First-principles data

hexagonal ZrNi<sub>2</sub>Zn<sub>3</sub> in P6/mmm
functional: r2SCAN
unit cell volume (6 atoms): 83.90 Å³
volume per atom: 13.98 Å³

MnPtH6 in R-3
functional: PBEsol
unit cell volume (hexagonal axes, 24 atoms): 190.1 Å³
volume per atom: 7.921 Å³

tetragonal MgTaPd<sub>6</sub> in P4/mmm
functional: EAM (force field)
unit cell volume: 128.1 Å³
number of atoms in the cell: 8

orthorhombic HfZrTi<sub>4</sub>V<sub>2</sub>Si<sub>8</sub> in Cmmm
functional: PBE
unit cell volume (32 atoms): 480.8 Å³

orthorhombic dimolybdenum nitride in Pmmn
functional: r2SCAN
unit cell volume: 71.72 Å³
number of formula units Z: 2

FeSnF4 in P21/c
functional: r2SCAN+U
unit cell volume (Z = 2): 168.5 Å³

orthorhombic BaAg<sub>2</sub>HfSe<sub>4</sub> in I222
functional: PBEsol
unit cell volume (16 atoms): 430.5 Å³

NiTh(PO4)2 in P-3m1
functional: r2SCAN+U
unit cell volume: 150.4 Å³
number of atoms in the cell: 12
volume per atom: 12.53 Å³